First-principles data

In3GaN3As (P3m1, no. 156) by GFN1-xTB (tight binding) → unit-cell volume (Z = 1) 143.6 Å³
LuSc3Mn4Si4 (lutetium scandium manganese silicide) (Pm, no. 6) by r2SCAN → unit-cell volume (Z = 1) 202.6 Å³, volume per atom 16.88 Å³
Cu4Mn3O8 (copper manganese oxide) (P2/m, no. 10) by PBEsol → unit-cell volume (Z = 1) 176.0 Å³
Au3Cu3Ga2 (Pmmm) by r2SCAN → unit-cell volume 117.5 Å³, number of formula units Z 1, volume per atom 14.69 Å³
Co3Au3Sb2 (cobalt gold antimonide) (P4mm, no. 99) by PET-OMat-S (machine-learned potential) → unit-cell volume (Z = 1) 134.9 Å³
CsTl2VS4 (cesium thallium vanadium sulfide) (Ama2, no. 40) by PBE → unit-cell volume (Z = 4) 1003 Å³
Tm2Cu(SO4)2(TeO3)2 (P-1, no. 2) by r2SCAN → unit-cell volume 272.8 Å³, number of atoms in the cell 21
Li2MnCl4 (C2/m) by r2SCAN → unit-cell volume (Z = 2) 284.2 Å³
GaB3As2Sb2 (P3m1, no. 156) by SevenNet-l3i5 (machine-learned potential) → unit-cell volume 143.5 Å³, number of atoms in the cell 8
Cd2Zn2SeTe3 (Pmm2, no. 25) by r2SCAN → unit-cell volume 241.4 Å³, number of formula units Z 1, volume per atom 30.17 Å³
KAg2PTe4 (I-42m) by r²SCAN+D4 → unit-cell volume (Z = 2) 507.2 Å³
LiSrScF6 (lithium strontium scandium fluoride) (C2, no. 5) by r2SCAN → unit-cell volume (Z = 4) 488.2 Å³